Computed values

With GGA-PBEsol, we obtain for La3Y3Zn3Al2Ga in Imm2 a longitudinal wave speed cL in a polycrystal of 4.269 km/s, a polycrystalline shear wave velocity of 2.422 km/s and a Debye temperature from elastic constants of 277.5 K. With MACE-MPA-0 (machine-learned potential), we obtain for Ba3GaO in Pm-3m a longitudinal wave speed cL in a polycrystal of 3.260 km/s, a polycrystalline shear wave velocity of 1.841 km/s and a Debye temperature from elastic constants of 190.6 K. Calculations on LaY2Tl3S3TeSe2 in Cm with GGA-PBEsol yield a longitudinal wave speed cL in a polycrystal of 3.293 km/s, a polycrystalline shear wave velocity of 1.819 km/s and a Debye temperature from elastic constants of 197.8 K. Calculations on HfTiC in Fmmm with GGA-PBEsol yield a longitudinal wave speed cL in a polycrystal of 5.855 km/s, a polycrystalline shear wave velocity of 3.447 km/s and a Debye temperature from elastic constants of 486.0 K.